Calculated properties

Task: estimate the PBE+U result for Fe6WO12 (P1).
Answer: total spin moment per formula unit 0.00 μB

Task: estimate the DFT-HSE06 result for HfGe2O6 (C2/c).
Answer: total spin moment per formula unit 0.00 μB

Task: estimate the DFT-r2SCAN result for NiCrTiS4 (Imma).
Answer: total spin moment per formula unit 1.99 μB

Task: estimate the r²SCAN+rVV10 result for BaScP (P4/nmm).
Answer: total spin moment per formula unit 0.10 μB

Q: What does r²SCAN+D4 give for HgF2 (P-62m)?
A: The total spin moment per formula unit is 0.00 μB.

Task: estimate the DFT-r2SCAN result for NaLiTcF6 (P-31c).
Answer: total spin moment per formula unit 3.00 μB

Task: estimate the DFT-r2SCAN result for Ni5Cu10BN (P3m1) (remark: the magnetic order is undecided).
Answer: total spin moment per formula unit 3.07 μB

Task: estimate the DFT-r2SCAN result for Lu2ReRu3 (P63/mmc).
Answer: total spin moment per formula unit 0.00 μB

Task: estimate the r²SCAN+rVV10 result for CrSbSe3 (Pnma).
Answer: total spin moment per formula unit 3.0 μB

Q: What does r²SCAN+rVV10 give for LiAgIn2Te4 (I-4)?
A: The total spin moment per formula unit is 0.00 μB.

Q: What does r²SCAN+rVV10 give for AlGeSe3 (R-3)?
A: The total spin moment per formula unit is 0.00 μB.

Q: What does DFT-r2SCAN give for inverse Heusler Mn2CoSi (remark: doubtful)?
A: The total spin moment per formula unit is 3.0 μB.